When Ti2Ba3S7 [I4/mmm, #139] (at 0.5 GPa) is calculated with r²SCAN, the lowest optical phonon at the zone centre (negative if imaginary) is -104.2 cm⁻¹.

When Nd3WO9B [P63, #173] is calculated with r²SCAN, the mean phonon frequency (Nd) is 142 cm-1, the mean phonon frequency (W) is 199 cm-1, the mean phonon frequency (B) is 909 cm-1 and the mean phonon frequency (O) is 454 cm-1.

We ran HSE06 with spin–orbit coupling on NaCu3Te2 [R-3m] and found that its undoped conductivity over relaxation time (a, 600 K) is 0.0013 ×10¹⁸ per Ω m s, its undoped conductivity over relaxation time (a, 900 K) is 0.031 ×10¹⁸ per Ω m s, its undoped conductivity over relaxation time (c, 600 K) is 0.0011 ×10¹⁸ per Ω m s and its undoped conductivity over relaxation time (c, 900 K) is 0.029 ×10¹⁸ per Ω m s.

We ran HSE on TaV2O4F2 [P42/mnm] and found that its calculated least direct gap is 0.50 eV.

When Zn2PdNiAs2 [P-4m2, #115] (ε_[100] = +1.5%, uniaxial) is calculated with r²SCAN, the lowest optical phonon at the zone centre (negative if imaginary) is 61.91 cm⁻¹.

We ran r²SCAN on Pd3CrH [Pm-3m, #221] and found that its volume is 12.4 Å³/atom.

When ThCo2Ge2 [I4/mmm] is calculated with r²SCAN, the elongation of the equilibrium shape is 1, the flatness of the equilibrium shape is 1.456, the share of the equilibrium shape on its main form of face is 51 %, the mean surface energy of the equilibrium shape is 1.49 J/m², the formation energy of a 5 nm particle is -0.362 eV per atom and the sphericity of the equilibrium shape is 0.92.

When PuMnRa2O6 [Fmmm, #69] is calculated with r²SCAN+U, the electron density of states mass is 23 m_e, the effective density of conduction states at 300 K is 2.8e+21 per cm³, the distance to the next conduction band of its spin is 0.14 eV, the hole mass is 2.4 m_e, the hole density of states mass is 3.6 m_e and the effective density of valence states at 300 K is 1.7e+20 per cm³.

We ran r²SCAN on a single arsenic impurity atom in ordered Hf0.25Zr0.75C [Pm-3m, #221] and found that its heat of solution of As is 0.06 eV, its heat of solution of As at saturation is 2.01 eV and its change of volume by one atom of As is 14.1 Å³.

When Ca2Na4N [P-3m1, #164] is calculated with phonons alone in r²SCAN, at 300 K, the mean free path of electrons at 300 K in r2SCAN is 33.8 nm.

When Bi7Ag3S12 [C2/m, #12] is calculated with r²SCAN+rVV10, the hole mass in the heaviest direction is 0.89 mₑ, the holes' distance to the next band at their edge is 0.40 eV, the holes' least distance to the next band, among the states near their edge is 0.24 eV and the distance from the holes' edge to the other spin's is 0.00 eV.

We ran GGA-PBEsol on Al8Mo2W [C2/m, #12] and found that its energy of formation is -0.27 eV/atom.

We ran r²SCAN on RhY4S3 [Cmmm, #65] and found that its elastic constant (C11) is 128 GPa, its elastic constant (C12) is 56.3 GPa, its elastic constant (C13) is 71.0 GPa, its elastic constant (C22) is 141 GPa, its elastic constant (C23) is 42.6 GPa and its elastic constant (C33) is 147 GPa.

Measurements on OsB2 (Pmmn) find a bulk modulus of 365 GPa. We ran revPBE+D3 on RuB2-type osmium diboride and found that its bulk modulus is 334 GPa.

When NiTiTeO6 [P-31c] is calculated with r²SCAN+U, the rms displacement along one axis at 298 K (Ni) is 0.074 Å, the rms displacement along one axis at 298 K (Ti) is 0.072 Å, the rms displacement along one axis at 298 K (Te) is 0.059 Å and the rms displacement along one axis at 298 K (O) is 0.073 Å.

When Ir3La3Si2 [Pnma, #62] is calculated with r²SCAN, the plasma frequency is 1.30 eV, the rms Fermi velocity is 1.50 ×10⁵ m/s, the resistivity times mean free path is 49.3 ×10⁻¹⁶ Ω m², the lowest plasma frequency is 0.95 eV, the highest plasma frequency is 1.45 eV and the resistivity times mean free path along best axis is 41.3 ×10⁻¹⁶ Ω m².